DFT results

BaPdGe2 (R-3m) / r²SCAN / E above hull: 22 meV/atom / cohesive energy E_c: 4.14 eV per atom / density of states at the Fermi level: 0.34 per eV per atom / bare electronic specific heat coefficient γ: 3.24 mJ/(mol K²) / crystal density: 6.75 g cm⁻³
cubic CaPdAgIn (F-43m, no. 216) / r²SCAN / E above hull: 89 meV/atom / cohesive energy E_c: 3.35 eV per atom / density of states at the Fermi level: 0.40 per eV per atom / bare electronic specific heat coefficient γ: 3.76 mJ/(mol K²) / crystal density: 7.59 g cm⁻³
orthorhombic Y3Zn2Ga7 (Cmmm, no. 65) / r²SCAN / E above hull: 63 meV/atom / cohesive energy E_c: 3.48 eV per atom / density of states at the Fermi level: 0.37 per eV per atom / bare electronic specific heat coefficient γ: 10.6 mJ/(mol K²) / crystal density: 6.40 g cm⁻³
A15 Mo3Al / r²SCAN / E above hull: 0.0 meV/atom / cohesive energy E_c: 5.38 eV per atom / density of states at the Fermi level: 0.43 per eV per atom / bare electronic specific heat coefficient γ: 4.08 mJ/(mol K²) / crystal density: 8.64 g cm⁻³; vs experiment: density 8.619 g/cm³ (X-ray)
tetragonal Er2Os3Ga10 (P4/mbm, no. 127) / r²SCAN (remark: 4f levels left out) / E above hull: 0.0 meV/atom / density of states at the Fermi level: 0.19 per eV per atom / bare electronic specific heat coefficient γ: 6.8 mJ/(mol K²) / crystal density: 10.8 g cm⁻³ / formation energy per atom including spin-orbit coupling: -0.489 eV per atom
monoclinic NiZn2Si2 (C2/m, no. 12) / r²SCAN / E above hull: 115 meV/atom / cohesive energy E_c: 3.49 eV per atom / density of states at the Fermi level: 0.23 per eV per atom / bare electronic specific heat coefficient γ: 2.65 mJ/(mol K²) / crystal density: 5.84 g cm⁻³
tetragonal HfMnAu4 (P4/mmm, no. 123) / r²SCAN / E above hull: 24 meV/atom / cohesive energy E_c: 4.32 eV per atom / density of states at the Fermi level: 0.34 per eV per atom / bare electronic specific heat coefficient γ: 4.80 mJ/(mol K²) / crystal density: 15.97 g cm⁻³ / formation energy per atom including spin-orbit coupling: -0.466 eV per atom
monoclinic Y6GeSi2S3 (C2/m, no. 12) / r²SCAN / E above hull: 49 meV/atom / cohesive energy E_c: 5.52 eV per atom / density of states at the Fermi level: 0.19 per eV per atom / bare electronic specific heat coefficient γ: 5.5 mJ/(mol K²) / crystal density: 4.47 g cm⁻³
Sc4Pd2CuGa (R-3m) / r²SCAN / E above hull: 15 meV/atom / cohesive energy E_c: 4.57 eV per atom / density of states at the Fermi level: 0.57 per eV per atom / bare electronic specific heat coefficient γ: 10.64 mJ/(mol K²) / crystal density: 6.09 g cm⁻³
monoclinic Ba3Ge4Si2 (C2/m, no. 12) / r²SCAN / E above hull: 52 meV/atom / cohesive energy E_c: 3.96 eV per atom / density of states at the Fermi level: 0.37 per eV per atom / bare electronic specific heat coefficient γ: 7.83 mJ/(mol K²) / crystal density: 4.97 g cm⁻³
monoclinic Ba3Ga4Sn7 (C2/m, no. 12) / r²SCAN / E above hull: 96 meV/atom / cohesive energy E_c: 3.26 eV per atom / density of states at the Fermi level: 0.33 per eV per atom / bare electronic specific heat coefficient γ: 11.1 mJ/(mol K²) / crystal density: 6.36 g cm⁻³ / formation energy per atom including spin-orbit coupling: -0.384 eV per atom
Cu2NiMn3O8 (R-3m) / r2SCAN+U / E above hull: 12 meV/atom / density of states at the Fermi level: 0.09 per eV per atom / bare electronic specific heat coefficient γ: 3.1 mJ/(mol K²) / crystal density: 5.58 g cm⁻³
MgRu2Sn (Fm-3m) / r²SCAN / E above hull: 41 meV/atom / cohesive energy E_c: 4.51 eV per atom / density of states at the Fermi level: 0.84 per eV per atom / bare electronic specific heat coefficient γ: 7.92 mJ/(mol K²) / crystal density: 9.22 g cm⁻³ / formation energy per atom including spin-orbit coupling: -0.118 eV per atom
tetragonal Sc5Co4Ag (P4/mmm, no. 123) / r²SCAN / E above hull: 2 meV/atom / cohesive energy E_c: 4.50 eV per atom / density of states at the Fermi level: 0.36 per eV per atom / bare electronic specific heat coefficient γ: 8.5 mJ/(mol K²) / crystal density: 5.74 g cm⁻³
trigonal RhPtBi2 (P-3m1, no. 164) / r²SCAN / E above hull: 6 meV/atom / cohesive energy E_c: 4.15 eV per atom / density of states at the Fermi level: 0.51 per eV per atom / bare electronic specific heat coefficient γ: 4.80 mJ/(mol K²) / crystal density: 13.51 g cm⁻³ / formation energy per atom including spin-orbit coupling: -0.129 eV per atom
tetragonal Ti12Ga3Al (P4/mmm, no. 123) / r²SCAN / E above hull: 15 meV/atom / cohesive energy E_c: 4.59 eV per atom / density of states at the Fermi level: 0.87 per eV per atom / bare electronic specific heat coefficient γ: 32.6 mJ/(mol K²) / crystal density: 5.17 g cm⁻³